Simulation summary

BiBa₄SbO in I4mm, #107, p-type conduction by r²SCAN + spin-orbit coupling (remark: The undoped crystal's own electrons and holes change the coefficient by 10 μV/K or more up to 10¹⁹ per cm³ at 900 K, and the second set's often at heavier doping and lower temperature too. Those values hang on the gap, and on giving electrons and holes the same relaxation time. r2SCAN usually makes a gap too narrow. HSE06 gives these bands a gap of 0.70 eV) => peak thermoelectric power factor per relaxation time at 300 K 3.2 ×10¹⁰ W/(m K² s), peak thermoelectric power factor per relaxation time at 600 K 7.4 ×10¹⁰ W/(m K² s), peak thermoelectric power factor per relaxation time at 900 K 12 ×10¹⁰ W/(m K² s)
silver copper indium telluride AgCu₃In₄Te₈ in P1, #1, electron carriers by HSE06 + spin-orbit coupling => peak thermoelectric power factor per relaxation time at 300 K 3.5 ×10¹⁰ W/(m K² s), peak thermoelectric power factor per relaxation time at 600 K 12 ×10¹⁰ W/(m K² s), peak thermoelectric power factor per relaxation time at 900 K 23 ×10¹⁰ W/(m K² s)
zinc hafnium fluoride ZnHfF₆ in Fm3̄m, #225, electron carriers by HSE06 + spin-orbit coupling => peak thermoelectric power factor per relaxation time at 300 K 3.3 ×10¹⁰ W/(m K² s), peak thermoelectric power factor per relaxation time at 600 K 9.9 ×10¹⁰ W/(m K² s), peak thermoelectric power factor per relaxation time at 900 K 18 ×10¹⁰ W/(m K² s)
Bi₂Ba₅OSe in P4/mmm, #123, p-type conduction by HSE06 + spin-orbit coupling => peak thermoelectric power factor per relaxation time at 300 K 3.3 ×10¹⁰ W/(m K² s), peak thermoelectric power factor per relaxation time at 600 K 6.7 ×10¹⁰ W/(m K² s), peak thermoelectric power factor per relaxation time at 900 K 9.6 ×10¹⁰ W/(m K² s)
ordered GeTe₀.₅Se₀.₅ in R3̄m, #166, electron carriers by r²SCAN + spin-orbit coupling (remark: The undoped crystal's own electrons and holes change the coefficient by 10 μV/K or more up to 10¹⁸ per cm³ at 300 K, up to 10¹⁹ at 600 K and up to 10²⁰ at 900 K, and the second set's often at heavier doping and lower temperature too. Those values, of which some even have their sign reversed, hang on the gap, and on giving electrons and holes the same relaxation time. r2SCAN usually makes a gap too narrow. HSE06 gives these bands a gap of 0.44 eV) => peak thermoelectric power factor per relaxation time at 300 K 120 ×10¹⁰ W/(m K² s), peak thermoelectric power factor per relaxation time at 600 K 360 ×10¹⁰ W/(m K² s), peak thermoelectric power factor per relaxation time at 900 K 570 ×10¹⁰ W/(m K² s)
ordered SnSe₁.₅S₀.₅ in P1̄, #2, p-type conduction by HSE06 + spin-orbit coupling => peak thermoelectric power factor per relaxation time at 300 K 34 ×10¹⁰ W/(m K² s), peak thermoelectric power factor per relaxation time at 600 K 50 ×10¹⁰ W/(m K² s), peak thermoelectric power factor per relaxation time at 900 K 58 ×10¹⁰ W/(m K² s)
copper niobium oxide CuNbO₃ in P2₁/c, #14, p-type conduction by r²SCAN + spin-orbit coupling (remark: The undoped crystal's own electrons and holes change the coefficient by 10 μV/K or more up to 10¹⁸ per cm³ at 600 K and up to 10²⁰ at 900 K, and the second set's often at heavier doping and lower temperature too. Those values, of which some even have their sign reversed, hang on the gap, and on giving electrons and holes the same relaxation time. r2SCAN usually makes a gap too narrow. HSE06 gives these bands a gap of 1.80 eV) => peak thermoelectric power factor per relaxation time at 300 K 15 ×10¹⁰ W/(m K² s), peak thermoelectric power factor per relaxation time at 600 K 19 ×10¹⁰ W/(m K² s), peak thermoelectric power factor per relaxation time at 900 K 18 ×10¹⁰ W/(m K² s)
Ca₃Ge₂As₄ in P2₁/c, #14, p-type conduction by HSE06 => (PF/τ)_max (300 K, abs(S) ≥ 100 μV/K) 3.0 ×10¹⁰ W/(m K² s), (PF/τ)_max (600 K, abs(S) ≥ 100 μV/K) 7.6 ×10¹⁰ W/(m K² s)